We ran r2SCAN meta-GGA on ScZn2Al in P4/mmm and found that its per-atom electron population of the occupied Sc(3d) states is 2.3, its centroid of the occupied Sc 3d PDOS (E_F = 0) is -1.52 eV, its per-atom electron population of the occupied Zn(3d) states is 9.9, its centroid of the occupied Zn 3d PDOS (E_F = 0) is -7.23 eV, its per-atom electron population of the occupied Al(3p) states is 2.9 and its centroid of the occupied Al 3p PDOS (E_F = 0) is -2.84 eV.

When Ti2CoRh in Fm-3m, no. 225 is calculated with r2SCAN meta-GGA, the per-atom electron population of the occupied Ti(3d) states is 2.9, the centroid of the occupied Ti 3d PDOS (E_F = 0) is -2.51 eV, the per-atom electron population of the occupied Co(3d) states is 7.8, the centroid of the occupied Co 3d PDOS (E_F = 0) is -2.66 eV, the per-atom electron population of the occupied Rh(4d) states is 8.2 and the centroid of the occupied Rh 4d PDOS (E_F = 0) is -3.86 eV.

When Pt2Ga2Al in P-3m1, no. 164 is calculated with r2SCAN meta-GGA, the per-atom electron population of the occupied Al(3p) states is 2.0 and the centroid of the occupied Al 3p PDOS (E_F = 0) is -4.75 eV.

We ran r2SCAN+rVV10 on (N2H5)2(C6O4Cl2) in P21/c, no. 14 and found that its per-atom electron population of the occupied N(2p) states is 3.8, its VBM-referenced center of mass of the occupied N 2p partial DOS is -6.96 eV, its per-atom electron population of the occupied Cl(3p) states is 5.1 and its VBM-referenced center of mass of the occupied Cl 3p partial DOS is -3.86 eV.

When Ga2Te2IBr in Cm, no. 8 is calculated with r2SCAN+rVV10, the per-atom electron population of the occupied Ga(4s) states is 1.1, the VBM-referenced center of mass of the occupied Ga 4s partial DOS is -6.69 eV, the per-atom electron population of the occupied Ga(4p) states is 1.8, the per-atom electron population of the occupied Te(5s) states is 1.7, the VBM-referenced center of mass of the occupied Te 5s partial DOS is -10.46 eV and the per-atom electron population of the occupied Te(5p) states is 4.1.

When TbNi3Ga2 in P6/mmm is calculated with r2SCAN meta-GGA, the per-atom electron population of the occupied Tb(5d) states is 2.2, the centroid of the occupied Tb 5d PDOS (E_F = 0) is -3.07 eV, the per-atom electron population of the occupied Ni(3d) states is 8.9, the centroid of the occupied Ni 3d PDOS (E_F = 0) is -2.21 eV, the per-atom electron population of the occupied Ga(4s) states is 1.2 and the centroid of the occupied Ga 4s PDOS (E_F = 0) is -7.40 eV.

When La2Au6Ge3 in P-62m, no. 189 is calculated with r2SCAN meta-GGA, the per-atom electron population of the occupied La(5d) states is 2.1, the centroid of the occupied La 5d PDOS (E_F = 0) is -3.01 eV, the per-atom electron population of the occupied La(4f) states is 0.2, the centroid of the occupied La 4f PDOS (E_F = 0) is -2.22 eV, the per-atom electron population of the occupied Au(5d) states is 9.6 and the centroid of the occupied Au 5d PDOS (E_F = 0) is -4.99 eV.

When Ag2Bi2S3Cl2 in P-1, no. 2 is calculated with r2SCAN meta-GGA, the per-atom electron population of the occupied Ag(4d) states is 9.8, the VBM-referenced center of mass of the occupied Ag 4d partial DOS is -3.01 eV, the per-atom electron population of the occupied Bi(6s) states is 1.9, the VBM-referenced center of mass of the occupied Bi 6s partial DOS is -10.19 eV, the per-atom electron population of the occupied Bi(6p) states is 2.1 and the per-atom electron population of the occupied S(3p) states is 4.7.